Calculated properties

| Crystal | Space group | System | Method | Remark | Result | expt. |
|---|---|---|---|---|---|---|
| CuSnAsS4 | Imma, #74 | electrons | r²SCAN + spin-orbit coupling | The undoped crystal's own electrons and holes change the coefficient by 10 μV/K or more up to 10¹⁹ per cm³ at 600 K and up to 10²⁰ at 900 K, and the second set's often at heavier doping and lower temperature too. Those values hang on the gap, and on giving electrons and holes the same relaxation time. r2SCAN usually makes a gap too narrow. HSE06 gives these bands a gap of 0.66 eV | S at carrier concentration 1e+18 cm⁻³ and T = 300 K -374 μV K⁻¹; S at carrier concentration 1e+19 cm⁻³ and T = 300 K -216 μV K⁻¹; S at carrier concentration 1e+20 cm⁻³ and T = 300 K -116 μV K⁻¹; S at carrier concentration 1e+21 cm⁻³ and T = 300 K -22 μV K⁻¹ | - |
| ZrSn2S2Se4 | P3m1, #156 | - | r²SCAN+D3(BJ) | - | cell volume per atom 25.0 Å³ per atom | - |
| vanadium phosphide (VP2) | P6/mmm, #191 | - | HSE12s | - | calculated band gap 0.00 eV | - |
| C14H17ClN2 | P-1 | - | r²SCAN+rVV10 shifted to the HSE06 gap | - | photon energy hν at the 1 per micron onset of direct absorption 5.21 eV; calculated absorption onset relative to the band gap 0.23 eV; photon energy hν at the 10 per micron onset of direct absorption 5.40 eV; direct contribution to the absorption coefficient at 589 nm 0.00 per μm; photovoltaic efficiency limit of a 0.5 μm film from direct optical transitions 0.0 % | - |
| NbOF3 | Cmcm, #63 | sulfur-for-fluorine substitution, on the 8g position, fractional coordinates 0.22, 0.29, 0.25 | r²SCAN+rVV10 with HSE06 band edges | further charges may be stable | spectral width of the emission at T = 300 K (h⁺ capture, initial q = -1) 0.75 eV | - |
| Sc3Pt2Ga | P4/mmm | - | r2SCAN meta-GGA | - | Sc–Pt nearest-neighbor distance 2.82 Å; Sc–Ga nearest-neighbor distance 2.89 Å | - |
| Ge-I | - | substitutional aluminum dopant | r²SCAN with HSE06 band edges | - | acceptor level (0/-1) above Ev 0.01 eV; acceptor level (0/-1) below Ec 0.75 eV | Ge (Fd-3m): defect level above the valence band 11.14 meV (for Al, acceptor, ground-state ionization energy); Ge (diamond, Fd-3m): defect level above the valence band 0.01 eV (for Al, acceptor) |
| CdZnGe2P4 | I-4, #82 | holes | HSE06 + spin-orbit coupling | - | maximum S²σ/τ at 300 K for abs(S) ≥ 100 μV/K 14 ×10¹⁰ W/(m K² s) | - |
| molybdenum telluride (MoTe3) | P2_1/c, #14 | - | r²SCAN+rVV10 | - | magnetic moment per atom 0.00 μB per atom | - |
| francium lanthanum silver sulfide (FrLa2AgS4) | Cmcm, #63 | - | r²SCAN+rVV10 | - | E_above_hull 0.0 meV/atom; ρ 5.36 g cm⁻³; formation energy with SOC -1.910 eV/atom | - |
| alpha-quartz SiO2 | - | complex formed by an aluminum-for-silicon substitution and a boron-for-silicon substitution | HSE06 hybrid DFT | - | total spin moment for q = -1 1 Bohr magnetons; total spin moment for q = -2 0 Bohr magnetons | - |
| lead holmium sulfide (PbHo2S4) | Pnma, #62 | - | r2SCAN meta-GGA | - | vibrational free energy F_vib at T = 50 K 29 meV/atom; vibrational free energy F_vib at T = 100 K 24 meV/atom; vibrational free energy F_vib at T = 200 K 1 meV/atom; vibrational free energy F_vib at T = 298 K -32 meV/atom; vibrational free energy F_vib at T = 600 K -177 meV/atom; vibrational free energy F_vib at T = 1000 K -429 meV/atom | - |
| Fe-Co-Rh compound Fe5CoRh2 | I4/mmm, #139 | -2.25% (001) biaxial strain, out-of-plane dimension fixed | GGA-PBEsol | - | density of states within about 0.2 eV of the Fermi energy 0.775 states/eV per atom; spin polarization near the Fermi level -45.55 %; largest atomic spin magnetic moment 2.805 Bohr magnetons; ΔE vs. the undeformed cell 19.81 meV/atom; average in-plane stress (tensile positive) -11.56 GPa | - |
| rubidium iron selenide (RbFe2Se3) | Cmcm, #63 | at T = 600 K | r²SCAN+rVV10 | - | median speed of the phonons responsible for heat conduction along the hardest heat-flow direction 1.1 km/s; median phonon scattering time for heat-carrying modes in the direction of poorest heat conduction 4.6 ps | - |
| indium chromium vanadium oxide (InCr2VO6) | R3, #146 | - | r²SCAN+U | - | Cr–O nearest-neighbor distance 1.97 Å; V–O nearest-neighbor distance 2.01 Å; In–O nearest-neighbor distance 2.09 Å | - |
| iron titanium sulfide (FeTi3S6) | R-3, #148 | - | r²SCAN + spin-orbit coupling | - | spin magnetization 0.15 T | FeTi3S6 (phase not stated): saturation moment per atom 0.21 μB (saturation moment, per intercalated metal atom) |